Compound & Symmetry & Functional & Electronic specific heat coefficient [mJ/(mol K²)] \\
\hline
Fe-Al compound FeAl & Pm$\bar{3}$m & PBEsol+DMFT & 11.322 \\